formula, symmetry, method, result
KYS2 (potassium yttrium sulfide), "R-3m, no. 166", "r2SCAN+rVV10, without spin-orbit coupling, at 300 K", "electron DOS mass 1.44 m_0; m*_DOS,h 1.72 m_0"
B3 magnesium monosulfide, -, r²SCAN, "electron DOS mass 0.28 m_0; m*_DOS,h 6.20 m_0; smallest splitting between the lowest and next conduction bands near the conduction band minimum 4.28 eV; lightest principal electron mass 0.28 m_0; maximum directional electron effective mass 0.28 m_0; magnitude of the exchange splitting of the conduction band edge 0.00 eV"